Compound  Space group  Method  Remark  Result
AuPt2  Immm  EAM (force field)  -  unit-cell volume 93.52 Å³; number of atoms in the cell 6
CoCr3N4  P4/mmm  DFT (r2SCAN)  -  unit cell volume (Z = 1) 69.28 Å³
CdKSb  P63/mmc  DFT (r2SCAN)  -  unit cell volume (Z = 2) 207.4 Å³; volume per atom 34.56 Å³
Ga3In3P2Sb3As  P1  MACE-MPA-0 (machine-learned potential)  -  cell volume 342.5 Å³; number of formula units Z 1
Zr2Nb2CN  P2/m  HSEsol  -  unit cell volume 88.14 Å³; number of atoms in the cell 6
MnTe2 (manganese ditelluride)  P63/mmc  r2SCAN+rVV10  not the ground state  cell volume 159.8 Å³; number of formula units Z 2
TlBiSe2 (thallium bismuth selenide)  R3m  DFT (LDA)  -  volume of the conventional unit cell (hexagonal axes, 12 atoms) 335.7 Å³
Co6FeMnSi8  R3  PET-OMat-S (machine-learned potential)  -  unit-cell volume (hexagonal axes, 48 atoms) 526.4 Å³
Ba3CaTa4Ir4  I4mm  SG4  -  volume of the unit cell 615.1 Å³; number of atoms in the cell 24
Ni3CoSi8  Cmmm  GFN1-xTB (tight binding)  -  unit cell volume (24 atoms) 349.0 Å³
PtFeO4  Imm2  CHGNet 0.3.0 (machine-learned potential)  -  volume of the conventional unit cell 263.8 Å³; number of formula units Z 4
SrBi2O4  C2/m  PBE+D3(BJ)  -  volume of the unit cell 505.0 Å³; number of formula units Z 4
RePdTe4  P-3m1  rev-vdW-DF2  -  unit cell volume (Z = 1) 152.4 Å³
MoTi4ZrO13  C2/m  r2SCAN+rVV10  -  unit cell volume 909.7 Å³; number of atoms in the cell 76; volume per atom 11.97 Å³
Pd9Co3Ti3Sc  P-3m1  DFT (r2SCAN)  -  unit cell volume 229.8 Å³; number of formula units Z 1; volume per atom 14.36 Å³
MnSeF  P3m1  r2SCAN+rVV10  -  cell volume (Z = 1) 52.35 Å³
WNb4  I4/m  vdW-DF3-opt2  -  cell volume V (Z = 2) 172.8 Å³; volume per atom 17.28 Å³
InBP2  R3m  DFT (LDA)  -  volume of the conventional unit cell (hexagonal axes, Z = 3) 210.8 Å³
Hf2SnO6  P-3m1  DFT (r2SCAN)  -  unit cell volume (Z = 1) 96.61 Å³
Al2Co4MoTa  P4/mmm  DFT (PBEsol)  -  unit cell volume (Z = 1) 100.2 Å³
Cd2SrO3  Cmmm  CHGNet 0.3.0 (machine-learned potential)  -  cell volume V (Z = 2) 201.9 Å³
AlGaSe2Te  R3m  PBE+D3(BJ)  -  unit-cell volume (hexagonal axes) 343.8 Å³; number of formula units Z 3; volume per atom 22.92 Å³
Bi2Pd  Fm-3m  optB88-vdW  -  unit cell volume (Z = 4) 328.2 Å³
Au4Pd2Sr  I4/mmm  DFT (r2SCAN)  -  conventional cell volume (Z = 2) 268.4 Å³